Computed values

Calculations on CoNi2Sb6 (P-31m) with r2SCAN meta-GGA yield a worst-axis ρ_0λ of 41.9 ×10⁻¹⁶ Ω m².